formula  space group  theory  result
trigonal intermetallic Ni3CuAl2  P-3m1, no. 164  GGA-PBE  density 6.88 g/cm³; energy above competing phases 13 meV/atom; cohesive energy 4.58 eV/atom; states at Fermi level 0.57 per eV per atom
rhombohedral actinium gallium fluoride (AcGaF6)  R-3, no. 148  r2SCAN+rVV10  density 6.96 g/cm³; cohesive energy 5.32 eV/atom